Calculated properties

## Ti5Sb [Cmmm, No. 65]
PET-OMat-S (machine-learned potential) results
unit cell volume (12 atoms): 214.1 Å³
volume per atom: 17.84 Å³

## CuLiSe [P4/nmm, No. 129]
r2SCAN results
cell volume V (Z = 2): 99.42 Å³

## PtYP [P-6m2, No. 187]
mBEEF results
volume of the unit cell (3 atoms): 56.55 Å³

## Sn3Sr7O2 [Cmmm, No. 65]
r2SCAN results
cell volume V (24 atoms): 681.1 Å³

## SnP2 [Pa-3, No. 205]
r2SCAN results
volume of the unit cell: 252.7 Å³
number of atoms in the cell: 12

## V3Si [P4/mmm, No. 123]
HSE06 results
unit cell volume (Z = 1): 51.24 Å³

## MnCoGa2 [R-3m]
r2SCAN results
cell volume (hexagonal axes, 12 atoms): 167.2 Å³

## AuCu2Zn [P4/mmm]
HSE06 results
unit-cell volume (Z = 1): 55.76 Å³
volume per atom: 13.94 Å³

## Ag2CdGeO3Se [Cm]
r2SCAN results
unit cell volume (16 atoms): 270.6 Å³
volume per atom: 16.91 Å³

## AcZnGaH [P3m1]
r2SCAN results
unit cell volume (Z = 1): 77.52 Å³

## CrScB4 [Cmmm, No. 65]
PBE results
cell volume: 215.0 Å³
number of atoms in the cell: 24

## Ag9Ca2Sr [R-3m, No. 166]
r2SCAN results
unit cell volume (hexagonal axes, 36 atoms): 782.3 Å³